DFT results

[HSE12] Ta4Nb2Mo intermetallic (Cmmm, orthorhombic): volume = 18.0 Å3/atom
[r²SCAN] FeRh3 intermetallic (I4/mmm, tetragonal): volume = 13.5 Å3/atom